Calculated properties

tetragonal SrPbO2 in P4mm, #99 by rVV10 => unit cell volume 74.27 Å³, number of formula units Z 1, volume per atom 18.57 Å³
tetragonal ordered CuRuAs0.5Sb0.5 in P4mm, #99 by DFT-PBE => unit cell volume (6 atoms) 98.78 Å³
tetragonal Fe8Co7Pt in P4/mmm, #123 by SevenNet-l3i5 (machine-learned potential) => unit cell volume 178.6 Å³, number of atoms in the cell 16
triclinic PdHf7Zr8O32 in P1, #1 by DFT-r2SCAN => unit cell volume (48 atoms) 541.9 Å³, volume per atom 11.29 Å³
tetragonal ordered Mg0.2Cd0.8Se in I-4m2, #119 by DFT-PBEsol => unit cell volume 556.0 Å³, number of atoms in the cell 20
Al by DFT-PBEsol => unit cell volume 65.04 Å³, number of atoms in the cell 4
In3TaS4 in I-43m by r2SCAN+rVV10 => unit cell volume (Z = 2) 431.0 Å³
tetragonal MgZn3Te4 in I-42m, #121 by DFT-PBEsol => unit cell volume 466.5 Å³, number of formula units Z 2
tetragonal Sc2CH2 in I-4m2, #119 by DFT-PBEsol => unit cell volume (10 atoms) 167.3 Å³, volume per atom 16.73 Å³
rhombohedral CuSbSe2 in R-3m, #166 by DFT-PBEsol => unit cell volume (hexagonal axes, 12 atoms) 246.7 Å³
PbHg2ZnTe2S2 in Pmm2 by DFT-PBEsol => unit cell volume 241.1 Å³, number of formula units Z 1, volume per atom 30.14 Å³
Sr7Ti9P4O16 in Amm2 by DFT-r2SCAN => unit cell volume (Z = 2) 1014 Å³, volume per atom 14.09 Å³
orthorhombic ScInSi2O7 in Imma, #74 by DFT-r2SCAN => unit cell volume 412.2 Å³, number of atoms in the cell 44, volume per atom 9.368 Å³
trigonal BaSn2Te3 in P-3m1, #164 by DFT-PBEsol => unit cell volume 208.3 Å³, number of atoms in the cell 6, volume per atom 34.72 Å³
monoclinic Bi2SbO6 in C2/c, #15 by DFT-HSE06 => unit cell volume 979.9 Å³, number of atoms in the cell 72
cubic LiAg3HfTe4 in P-43m, #215 by PET-MAD-S 1.6 (machine-learned potential) => unit cell volume (Z = 1) 274.7 Å³, volume per atom 30.53 Å³
monoclinic Sc10O6Se9 in C2/m, #12 by r2SCAN+rVV10 => unit cell volume 888.5 Å³, number of atoms in the cell 50
cubic RuNi7 in Fm-3m, #225 by SevenNet-0 (machine-learned potential) => unit cell volume (Z = 4) 360.5 Å³
Co2Al3Ga in Pn-3m by DFT-PBEsol => unit cell volume (12 atoms) 175.3 Å³
rhombohedral Ca6WMoO12 in R3, #146 by DFT-r2SCAN => unit cell volume (hexagonal axes) 797.4 Å³, number of formula units Z 3, volume per atom 13.29 Å³
triclinic Li2Tl2STeSe2 in P1, #1 by DFT-HSE06 => unit cell volume 222.3 Å³, number of formula units Z 1, volume per atom 27.79 Å³
trigonal Sn2CGe in P3m1, #156 by r2SCAN+SOC => unit cell volume 263.6 Å³, number of formula units Z 3
monoclinic CaCdV2O7 in C2, #5 by PET-OMAD-S (machine-learned potential) => unit cell volume 313.6 Å³, number of formula units Z 2, volume per atom 14.26 Å³
rhombohedral Ag6HgF12 in R-3, #148 by DFT-r2SCAN => unit cell volume (hexagonal axes, Z = 3) 859.0 Å³